r2SCAN+rVV10 run on B3 MgSe (100), terminated by a half layer of Mg over Se finished: energy of the lowest unoccupied surface state below the CBM = 0.18 eV, isotropic surface stress f (tensile positive) = -0.3 N/m
r2SCAN run on PN2H (100) in P212121, no. 19, terminated by H (out of NH) over N, N (out of NH) and P finished: energy of the lowest unoccupied surface state below the CBM = 2.56 eV, isotropic surface stress f (tensile positive) = -0.2 N/m
r2SCAN run on LiPrO2 (102) in P21/c, no. 14, terminated by PrO over O (remark: 4f levels left out) finished: energy of the lowest unoccupied surface state below the CBM = 0.31 eV, isotropic surface stress f (tensile positive) = 0.6 N/m
r2SCAN run on InAl2P3 (010) in Cc, no. 9, terminated by InAlP over P finished: energy of the lowest unoccupied surface state below the CBM = 0.33 eV, isotropic surface stress f (tensile positive) = 0.4 N/m
r2SCAN run on Cu2Mg7O9 (12-2) in P-1, no. 2, terminated by Cu2Mg7O9 over Cu2Mg7O9 finished: energy of the lowest unoccupied surface state below the CBM = 0.64 eV, isotropic surface stress f (tensile positive) = 5.1 N/m
r2SCAN run on BaAg2MgV2O8 (0001) in P-3, no. 147, terminated by a half layer of Ba over O finished: energy of the lowest unoccupied surface state below the CBM = 0.24 eV, isotropic surface stress f (tensile positive) = 0.6 N/m
r2SCAN+U run on Fe2O2(TeO3) in P21/c, no. 14, (100) surface plane, terminated by O over Te finished: energy of the lowest unoccupied surface state below the CBM = 0.15 eV, isotropic surface stress f (tensile positive) = -0.3 N/m